Calculated properties

## orthorhombic Ca1 K1 O6 Ta2 in Cmmm, orthorhombic
DFT-LDA results
density of states within about 0.2 eV of the Fermi level: 0.168 states/eV per atom